{"formula": "trigonal TcCl6", "sg": "P-31m", "xc": "DFT-r2SCAN", "remark": "another spin order may be lower", "magnetic moment [μB/formula unit]": 1.00}
{"formula": "monoclinic Ba2FeO4", "sg": "P21/c", "xc": "r²SCAN+U", "magnetic moment per formula unit [μB]": 0.00}
{"formula": "tetragonal LaPd2Ga2", "sg": "P4/nmm", "xc": "DFT-r2SCAN", "magnetic moment per formula unit [μB]": 0.00}
{"formula": "Ca3LaMn4O12", "sg": "Pm", "xc": "r²SCAN+U", "magnetic moment [μB per formula unit]": 13.0}
{"formula": "triclinic Tl2NiAsF6", "sg": "P-1", "xc": "r²SCAN+U", "magnetic moment [μB/formula unit]": 0.00}
{"formula": "tetragonal Fe7PdN", "sg": "I-4m2", "xc": "DFT-r2SCAN", "magnetic moment [μB/formula unit]": 20.06}
{"formula": "monoclinic Rb3Ag3F13", "sg": "C2/m", "xc": "DFT-r2SCAN", "total magnetic moment [μB per formula unit]": 0.00}
{"formula": "Ba11Gd4O17", "sg": "R-3m", "xc": "DFT-r2SCAN", "total magnetic moment [μB/formula unit]": 0.00}
{"formula": "trigonal TlZr2BBr2", "sg": "P-3m1", "xc": "DFT-r2SCAN", "magnetic moment [μB per formula unit]": 0.00}
{"formula": "rhombohedral LiIrPd3Zn3", "sg": "R-3m", "xc": "DFT-r2SCAN", "magnetic moment per formula unit [μB]": 0.00}
{"formula": "monoclinic LaY2C6", "sg": "C2/m", "xc": "DFT-r2SCAN", "total spin moment per formula unit [μB]": 0.00}
{"formula": "trigonal LiFeAlH6", "sg": "P31c", "xc": "DFT-r2SCAN", "net magnetic moment [μB/formula unit]": 0.00}
{"formula": "hexagonal RhSe", "sg": "P63/mmc", "xc": "DFT-r2SCAN", "net moment [μB per formula unit]": 0.00}
{"formula": "tetragonal Sr2RuNbO6", "sg": "P4/mmm", "xc": "DFT-r2SCAN", "net magnetic moment [μB per formula unit]": 1.00}
{"formula": "hexagonal PtZn2Ga", "sg": "P63/mmc", "xc": "r²SCAN+rVV10", "total spin moment per formula unit [μB]": 0.00}
{"formula": "orthorhombic Mg15Hf48InN16", "sg": "Fmm2", "xc": "DFT-r2SCAN", "magnetic moment [μB per formula unit]": 0.00}